When Yb5Rh4Ge10 in P4/mbm, no. 127 is calculated with r2SCAN meta-GGA, the Rh–Ge nearest-neighbor distance is 2.44 Å, the closest Ge–Ge contact distance is 2.46 Å and the Yb–Ge nearest-neighbor distance is 2.91 Å.

We ran r2SCAN+rVV10 on Pa2O2Cl5 in Cmmm and found that its Pa–O nearest-neighbor distance is 2.07 Å and its Pa–Cl nearest-neighbor distance is 2.76 Å.

When forsterite (Mg2SiO4) is calculated with r2SCAN meta-GGA, the Si–O nearest-neighbor distance is 1.62 Å and the Mg–O nearest-neighbor distance is 2.05 Å.

We ran r2SCAN meta-GGA on PrIr2B2 in Fddd and found that its Ir–B nearest-neighbor distance is 2.09 Å and its Pr–B nearest-neighbor distance is 3.03 Å.